Simulation summary

crystal & space group & system & theory & mean electron mass by G0W0 [mₑ] \\
\hline
Ag$_{2}$GeHgS$_{3}$Se & Pmn2$_{1}$, No. 31 & start: r²SCAN, carriers: electrons & G0W0 from r2SCAN, with spin-orbit coupling where it matters, averaged at 300 K, over all directions & 0.141 \\